Calculated properties

Q: What does PET-OMATPES (a learned potential that was trained on r2SCAN), at its own relaxed structure and not DFT's give for RhLa (space group Cmcm, orthorhombic)?
A: The volume of the unit cell is 189.6 Å³ and the number of atoms in the cell is 8.

Q: What does PET-OMat-S+D3(BJ) (machine-learned potential) give for rock-salt MgSe (space group Fm-3m)?
A: The unit-cell volume (8 atoms) is 159.6 Å³.